Computed values

We ran DFT (PBE) on TaNbC2 (Cm) and found that its cell volume V is 186.0 Å³ and its number of formula units Z is 4.